Calculated properties

Within DFT-HSE06, Zn₂HgCdS₄ (space group I4̄, tetragonal) (at the lattice parameters of CdHgZn₂Se₄) is found to have a mean nearest-neighbor separation of 2.521 Å and an average distance from the S site to its 4 nearest neighbors of 2.569 Å.